Calculated properties

Compound; Symmetry; System; Functional; Result
Ag2ClO4SCN; C2/c; H at an interstitial site (H_i); r²SCAN, against HSE06's band edges; "depth of the defect's deepest level from the nearer band edge 1.46 eV; defect acceptor level above the valence band edge 1.46 eV; formation energy of interstitial H⁺ with the Fermi level at the valence band maximum -0.11 eV"
Y5Al2Se2; Cmce; -; r2SCAN; D(E_F) 0.61 per eV per atom